Simulation summary

Task: estimate the HSE06 result for In₂S₂Te (#9).
Answer: unit-cell volume (Z = 4) 631.2 Å³